- TbCr₃(BO₃)₄ [R32]: r2SCAN+U conventional cell volume (hexagonal axes) 582.6 Å³, number of atoms in the cell 60, volume per atom 9.710 Å³
- PrNdW₂N₆ [P2₁/m]: r2SCANh conventional cell volume (20 atoms) 324.8 Å³
- Ti₃ZrO [Pm-3m]: rMS-RPBEl conventional cell volume 77.26 Å³, number of formula units Z 1
- RuRhPtAl₃ [Amm2]: PET-OMAD-S (machine-learned potential) conventional cell volume 160.6 Å³, number of formula units Z 2
- W [Pm-3n]: r2SCAN meta-GGA conventional cell volume 128.7 Å³, number of atoms in the cell 8, volume per atom 16.09 Å³
- YBi₂SbS₆ [Cm]: vdW-DF-C09 conventional cell volume (20 atoms) 498.0 Å³
- Zn₂Y₂Cu₂As₃P [Cm]: HSE06 hybrid DFT conventional cell volume (20 atoms) 385.0 Å³
- CrGa₄ [Im-3m]: DFT (PBE) conventional cell volume (Z = 2) 182.0 Å³